First-principles data

r2SCAN run on I-copper tungsten sulfide finished: volumetric mass density = 4.68 g/cm3, energy above the convex hull of competing phases = 2 meV/atom, E_coh per atom = 4.49 eV per atom
PBEsol run on Cd3AsSb (space group Pm-3m) finished: cell volume per atom = 27.1 Å3/atom
r2SCAN run on Cu2KSi (space group R-3m) finished: magnetization M = 0.00 μB per atom
PBEsol+DMFT at 600 K, paramagnetic run on V2Ti2K3F13 (space group I4/mmm), double counting: following, kelvin: 600 finished: largest dynamically screened local magnetic moment along a single axis in the paramagnetic phase (DMFT) = 3.0 μ_B, highest DMFT-calculated instantaneous local moment along the quantization axis = 3.00 μ_B